Task: estimate the r2SCAN meta-GGA result for trigonal VCu2O5 (P-3m1).
Answer: cell volume V (8 atoms) 84.56 Å³

Task: estimate the r2SCAN meta-GGA result for trigonal Ag9Li4Te2 (P-3).
Answer: unit cell volume (15 atoms) 308.1 Å³ and volume per atom 20.54 Å³